DFT results

## NiSb2F8·6H2O (P21/c)
r²SCAN+U+rVV10 results
me*: 24.00 mₑ

## K3La3O8Pt (R-3m)
r2SCAN meta-GGA results
me*: 1.10 mₑ

## CaHfPb2O6 (F-43m)
DFT (PBEsol) results
me*: 0.36 mₑ

## C16H13BrN2O3 (Cc)
r²SCAN+rVV10 results
me*: 3.30 mₑ

## LuMgNO (P4/mmm)
DFT-LDA results
me*: 0.17 mₑ

## AlF6H6KO2 (Pa-3)
r2SCAN meta-GGA results
me*: 0.57 mₑ

## BaLaNS (Pca21)
AM05 results
me*: 0.57 mₑ

## C7H4Cl2O (P21)
r²SCAN+D4 results
me*: 3.79 mₑ

## AsBi2PSn2Zn2 (P1)
HISS results
me*: 0.03 mₑ

## ClF2HgRb (P4/mmm)
r2SCAN meta-GGA results
me*: 0.30 mₑ

## CdHfF6 (R-3)
DFT (PBEsol) results
me*: 0.62 mₑ

## CoO4PdZn (Imma)
r²SCAN+U results
me*: 0.46 mₑ